Calculated properties

magnesium plutonium sulfide (MgPuS2) (P-3m1) was studied in r2SCAN, where its density of states at the Fermi energy equals 0.10 per eV per atom.
Ca2NiCu2 intermetallic (Immm) was studied in r2SCAN, where its density of states at the Fermi energy equals 0.51 per eV per atom.
Within r2SCAN, molybdenum chromium boride (MoCr3B4) (Imm2) is found to have a density of states at the Fermi energy of 0.36 per eV per atom.
Within r2SCAN, Sr2Ag3Ga4Al intermetallic (P-4m2) is found to have a density of states at the Fermi energy of 0.41 per eV per atom.
Within r2SCAN, TiGa2 (Cmmm) is found to have a density of states at the Fermi energy of 0.35 per eV per atom.
Within r2SCAN, Sc2AgAl2 intermetallic (P4/mbm) is found to have a density of states at the Fermi energy of 0.69 per eV per atom.
Cr3Al9Si (P63/mmc) was studied in r2SCAN, where its density of states at the Fermi energy equals 0.34 per eV per atom.
CaPtAg intermetallic (Imma) was studied in r2SCAN, where its density of states at the Fermi energy equals 0.31 per eV per atom.
Within r2SCAN, lanthanum yttrium copper germanide (LaY2Cu4Ge4) (Immm) is found to have a density of states at the Fermi energy of 0.21 per eV per atom.
Within r2SCAN, iron cobalt gallium germanide (FeCoGaGe) (F-43m) is found to have a density of states at the Fermi energy of 0.29 per eV per atom.
Within r2SCAN, yttrium iridium phosphide (Y3Ir4P4) (Immm) is found to have a density of states at the Fermi energy of 0.27 per eV per atom.
Co4NiPt (Pmmm) was studied in r2SCAN, where its density of states at the Fermi energy equals 0.94 per eV per atom.